Simulation summary

At the r²SCAN+rVV10 with HSE06 band edges level, oxygen on the sulfur site in rhombohedral boron monosulfide (optimal growth conditions for forming the defect) shows a formation energy with Fermi level at valence band top (charge 0) of 1.99 eV, a formation energy with Fermi level at valence band top (charge -1) of 4.31 eV and a formation energy with Fermi level at valence band top (charge -2) of 8.20 eV.
At the r²SCAN+rVV10 with HSE06 band edges level, manganese on the gold site in Au1 K2 P1 (No. 63) shows a zero phonon line (electron capture at charge +1) of 0.76 eV, a relaxation energy (electron capture at charge +1) of 0.20 eV, an emission peak if radiative (electron capture at charge +1) of 0.56 eV and an emission width at 300 K (electron capture at charge +1) of 0.24 eV.
At the r²SCAN+D3(BJ)-ATM level, Ga1 O3 Si1 (No. 162) shows a volume of 11.4 Å³ per atom.
At the r²SCAN+rVV10 level, amorphous Ge8Te78Se14 (remark: a learned potential made the glass) shows a density of 5.507 g/cm³, a Young's modulus of 20.388 GPa, a mean coordination of 2.360, a mean bond length of 2.734 Å and a formation energy of 0.069 eV/atom.
At the r²SCAN+rVV10 level, Ba3Se2S (P-3m1) (at 300 K) shows a frequency below which heat is carried in 100 nm grains (50%) of 60 cm-1 and a frequency below which heat is carried in 100 nm grains (90%) of 97 cm-1.
At the HSE06 hybrid DFT level, Au1 Rh7 (No. 225) shows an energy of formation of 0.14 eV per atom.
According to r2SCAN meta-GGA, La4Sn2Si (C2/m) has a states at the Fermi level of 0.48 per eV per atom.
According to G0W0@r²SCAN, Rb3 Se5 (No. 1) has a computed excess of the least direct gap over the band gap by G0W0, before the exciton of 0.03 eV.
At the r²SCAN+rVV10 level, P63/mmc Mg(0001) on Pm-3n V3Ge(111) shows a work of separation of 2.27 J/m², a shortest distance across of 2.73 Å and a contact potential of -0.0405 eV.
At the r²SCAN+rVV10 level, As3 Ge1 K1 Na4 (No. 62) shows a bulk modulus of 27 GPa.
At the r2SCAN meta-GGA level, Bi1 Sb2 Ti8 (No. 12) shows a quadrupole coupling size (Sb) of 65.4 MHz and a highest NQR line (Sb) of 19.5 MHz.
At the r²SCAN with spin–orbit coupling level, electrons in Ga4SnSb2Se (I-42m) (remark: The undoped crystal's own electrons and holes change the coefficient by 10 μV/K or more up to 10¹⁸ per cm³ at 600 K and up to 10¹⁹ at 900 K, and the second set's often at heavier doping and lower temperature too. Those values hang on the gap, and on giving electrons and holes the same relaxation time. r2SCAN usually makes a gap too narrow. HSE06 gives these bands a gap of 0.59 eV) shows a highest power factor over relaxation time (with a coefficient of at least 100 microvolt per K, 300 K) of 3.6 ×10¹⁰ W/(m K² s), a highest power factor over relaxation time (with a coefficient of at least 100 microvolt per K, 600 K) of 13 ×10¹⁰ W/(m K² s) and a highest power factor over relaxation time (with a coefficient of at least 100 microvolt per K, 900 K) of 33 ×10¹⁰ W/(m K² s).
According to r2SCAN meta-GGA, Au4 P8 Si1 (No. 88) has a shear modulus of 45.3 GPa, a Young's modulus of 114 GPa, a Poisson ratio of 0.26, a density of 7.16 g/cm³, a hydrostatic bulk modulus of 74.6 GPa and a universal anisotropy index of 0.70.
At the HSE06 hybrid DFT level, a (111)-oriented surface of Ca1 Cu2 O4 (No. 53) (O termination above Cu, from the bulk band edges) shows a surface electron affinity of 4.79 eV.
According to r²SCAN+rVV10, ordered RuI1.5Cl1.5 (No. 6) has a states at Fermi level with spin-orbit coupling of 0.18 per eV per atom.
According to r2SCAN meta-GGA, Fe2 Ge1 Pt5 (No. 55) has a field gradient Vzz (Fe) of 6.26 ×10²¹ V/m², a field gradient Vzz (Ge) of 7.11 ×10²¹ V/m², a field gradient's asymmetry (Ge) of 0.18, a quadrupole coupling size (Ge) of 33.7 MHz and a highest NQR line (Ge) of 5.61 MHz.
According to HSE06 hybrid DFT, Cr1 Mn1 Sc1 Te4 (No. 74) has a computed least direct gap of 0.97 eV.
At the r2SCAN meta-GGA level, Ag1 Ba1 Mg11 (No. 12) shows an energy of formation of -0.07 eV per atom.
According to GGA-PBEsol, ordered K0.5Na0.5CdBi (No. 99) (same cell size and shape as KNaMg2Bi2) has a lowest optical phonon at the zone centre (negative if imaginary) of 13.33 cm⁻¹.
According to r2SCAN meta-GGA, Ga1 O6 Rh1 Sr3 (No. 167) has an electron Frohlich coupling of 1.68, an electron polaron binding of 91 meV, an electron polaron mass of 0.63 m_e, a hole Frohlich coupling of 4.55, a hole polaron binding of 257 meV and a mean longitudinal polar phonon of 53 meV.
At the HSE06 hybrid DFT level, a (010)-oriented surface of Fe1 Mn1 S3 (No. 11) (t_film = 8.1 Å) shows a computed band gap of 0.00 eV.
According to HSE06 hybrid DFT, thortveitite-type indium germanate has a computed least direct gap of 3.86 eV and a computed band gap with spin-orbit coupling of 3.86 eV. In experiments on it, the band gap is 4.43 eV.
According to r2SCAN meta-GGA, Ga2 Ge1 Sr2 (No. 12) has an electrons per atom (filled shells, Ge 4p) of 3.4 and a band centre from the Fermi level (filled shells, Ge 4p) of -2.76 eV.
At the r2SCAN meta-GGA level, L12 Pd3Pt (No. 221) shows a unscreened plasma energy of free electrons of 7.15 eV, a plasmonic quality −ε1/ε2 at 633 nm of 1.0, a sunlight absorbed by an opaque piece of 23 %, a daylight through a 10 nm film of 20 % and a mean interband ε2 from 800 to 2500 nm of 46.
At the r2SCAN meta-GGA level, Na1 O3 Rb1 Ti1 (No. 15) shows a vibrational free energy (50 K) of 58 meV/atom, a vibrational free energy (100 K) of 55 meV/atom, a vibrational free energy (200 K) of 43 meV/atom, a vibrational free energy (298 K) of 22 meV/atom, a vibrational free energy (600 K) of -79 meV/atom and a vibrational free energy (1000 K) of -269 meV/atom.
At the r²SCAN with spin–orbit coupling level, Cr3 Mn1 W2 (No. 166) shows a magnetic anisotropy constant of 4.64 MJ/m³ and a magnetic anisotropy energy of 2.3 meV per magnetic atom.
At the r2SCAN meta-GGA level, MgAgP (F-43m) shows a mean on site force constant (Mg) of 73 N/m, a mean on site force constant (Ag) of 40 N/m and a mean on site force constant (P) of 114 N/m.
According to HSE06 hybrid DFT, Te8S (C2) has a volume of 36.1 Å³ per atom.
According to DFT-LDA, CaNi4O8 (R-3m) (+1.5% biaxial strain in the (0001) plane, other dimensions held) has a density of states within about 0.4 eV of the Fermi level of 0.533 states/eV per atom, a spin polarisation near the Fermi level of 19.32 % and a largest spin moment on one atom of 1.381 μB.
At the r2SCAN meta-GGA level, zinc on the gallium site complexed with manganese on the gallium site in α-gallium nitride shows a transition level above valence band (+1/0) of 0.82 eV, a transition level above valence band (0/-1) of 1.25 eV and a transition level above valence band (-1/-2) of 2.09 eV.
According to r2SCAN meta-GGA, La2 Rh1 Zn1 (No. 11) has a states at the Fermi level of 0.70 per eV per atom.
According to r2SCAN meta-GGA, Cd1 Li1 Pa1 S4 (No. 74) has an energy above hull of 31 meV/atom, a cohesive energy of 4.41 eV/atom, a density of 4.75 g/cm³ and a formation energy with spin-orbit coupling of -1.443 eV/atom.